We ran hybrid DFT (HSE06) on monoclinic Ce₂Cl₂O₇Ta₂ (C2/m) and found that its max. abs. magnetic moment per Ce atom (within atomic spheres) is 0.95 Bohr magnetons.

When orthorhombic Co₂CsO₆Pa (Cmcm) is calculated with hybrid DFT (HSE06), the max. abs. magnetic moment per Co atom (within atomic spheres) is 2.84 Bohr magnetons and the max. abs. magnetic moment per O atom (within atomic spheres) is 0.23 Bohr magnetons.